Simulation summary

When C$_{4}$H$_{6}$Cl$_{2}$CuN$_{2}$O$_{2}$ [Pc] is calculated with r²SCAN+rVV10, the electron effective mass for density of states calculations is 12 m₀, the effective conduction band density of states (300 K) is 1e+21 cm^-3, the ΔE to next CB (same spin) is 0.00 eV, the absolute energy difference between the majority- and minority-spin conduction band edges is 1.09 eV, the effective hole mass is 18 m₀ and the effective hole mass for density of states calculations is 9.3 m₀.
When Pb(111) on PbF2(110) (fluorite structure) is calculated with r²SCAN+rVV10 with HSE06 band edges, the n-SBH is 2.25 eV.
We ran DFT (r2SCAN) on BGe$_{2}$Ir$_{3}$Sc$_{3}$ [P$\bar{6}$2m] and found that its DOS at E$_{F}$ is 0.30 per eV per atom.
When BaMg3Zn2 [C2/m] is calculated with DFT (r2SCAN), the Ba-5d N(E$_{F}$) per eV per Ba atom is 1.34 and the Zn-3d N(E$_{F}$) per eV per Zn atom is 0.006.